| compound | symmetry | theory | result |
|---|---|---|---|
| NaLiOs2O6 | R32 | r2SCAN | unit cell volume (hexagonal axes) 686.4 Å³; number of atoms in the cell 60 |
| RbCu(OH)4 | Amm2 | r²SCAN+rVV10 | unit cell volume (Z = 2) 216.0 Å³ |
| monoclinic NiPd3Ge4 | #9 | r2SCAN | unit cell volume (32 atoms) 495.3 Å³ |
| tetragonal NaLuO2 | #141 | r2SCAN | unit cell volume (16 atoms) 204.1 Å³ |
| orthorhombic La2Rh3IrSi4 | #72 | PBEsol | unit cell volume (40 atoms) 686.4 Å³ |
| La4CuMn3O12 | P-1 | r2SCAN | unit cell volume 236.4 Å³; number of atoms in the cell 20 |
| orthorhombic SrZnO2 (strontium zinc oxide) | #62 | SevenNet-0 (machine-learned potential) | unit cell volume 228.4 Å³; number of formula units Z 4 |
| cubic W3Pt | #221 | SevenNet-l3i5 (machine-learned potential) | unit cell volume 63.89 Å³; number of atoms in the cell 4 |
| tetragonal ScAlN2 | #123 | PBE | unit cell volume 40.62 Å³; number of formula units Z 1; volume per atom 10.15 Å³ |
| orthorhombic Ta2NbSi6 | #21 | PET-OMat-S (machine-learned potential) | unit cell volume 265.1 Å³; number of atoms in the cell 18 |
| orthorhombic KYNiO3 | #44 | PBEsol | unit cell volume 152.0 Å³; number of atoms in the cell 12 |
| trigonal NaMnCrF6 | #150 | r²SCAN+U | unit cell volume (Z = 3) 348.6 Å³ |
| Rb5Fe4O9 | C2 | r²SCAN+U | unit cell volume 635.4 Å³; number of formula units Z 2 |
| monoclinic ZrTa2MoC3 | #8 | HSE06 | unit cell volume 172.9 Å³; number of formula units Z 2 |
| rhombohedral Sn3TeSe5 | #146 | rVV10 | unit cell volume (hexagonal axes, Z = 3) 759.7 Å³ |
| LaPtAl | C2/m | HSE06 | unit cell volume (12 atoms) 279.3 Å³ |
| cubic Co2ZnSi | #225 | MACE-MPA-0 (machine-learned potential) | unit cell volume (16 atoms) 179.0 Å³ |
| orthorhombic LuAcS3 | #62 | r²SCAN+rVV10 | unit cell volume 473.0 Å³; number of formula units Z 4 |
| Zr4CSb2P | P-3m1 | r2SCAN | unit cell volume (8 atoms) 157.2 Å³ |
| Ag6Ti2SnS9 | R3 | r2SCAN | unit cell volume (hexagonal axes, Z = 6) 2210 Å³ |
| rhombohedral ZnSiO3 (zinc metasilicate) | #161 | PBEsol | unit cell volume (hexagonal axes, Z = 6) 252.2 Å³ |
| tetragonal SrMg4Ga3 | #123 | PBEsol | unit cell volume (8 atoms) 183.9 Å³; volume per atom 22.99 Å³ |
| hexagonal VCr3B8 | #191 | PBEsol | unit cell volume 89.74 Å³; number of atoms in the cell 12 |
| Cs2PdF6 | Fm-3m | WC | unit cell volume (Z = 4) 676.9 Å³ |
| Ta | Im-3m | r2SCAN | unit cell volume (2 atoms) 36.08 Å³ |
| Ba6CuAu3 | P21/m | r2SCAN | unit cell volume 831.0 Å³; number of formula units Z 2 |
| rhombohedral KN3 (potassium azide) | #166 | LDA | unit cell volume (hexagonal axes, Z = 3) 218.3 Å³ |
| orthorhombic Cr4SiB4 | #71 | PBE | unit cell volume 156.1 Å³; number of atoms in the cell 18; volume per atom 8.670 Å³ |
| orthorhombic CaMgAuIn | #36 | r2SCAN | unit cell volume 374.9 Å³; number of atoms in the cell 16 |
| Nb4ZnC2P | P-6m2 | AM05 | unit cell volume (8 atoms) 110.3 Å³; volume per atom 13.78 Å³ |
| trigonal SnGe6As | #164 | r²SCAN+rVV10 | unit cell volume (Z = 2) 380.6 Å³ |
| rhombohedral ordered Cd0.25Mg0.75O | #166 | PBEsol | unit cell volume (hexagonal axes, 24 atoms) 246.2 Å³ |